| Formula | Symmetry | Method | Energy above the convex hull [meV atom⁻¹] | E<sub>coh</sub> [eV per atom] | Mass density [g cm⁻³] | Formation energy per atom including spin-orbit coupling [eV per atom] |
|---|---|---|---|---|---|---|
| C<sub>8</sub>H<sub>26</sub>O<sub>4</sub>Pt<sub>2</sub> | P-1 | r2SCAN+rVV10 | 181 | 3.94 | 2.96 | -0.284 |